First-principles data

ordered Cd$_{0.4}$Zn$_{0.6}$S$_{0.6}$Se$_{0.4}$ in Imm2 by r²SCAN -> distance from S to its farthest first-shell neighbor 2.535 Å
Y$_{2}$S$_{2}$Se in Immm by r²SCAN -> distance from S to its farthest first-shell neighbor 2.727 Å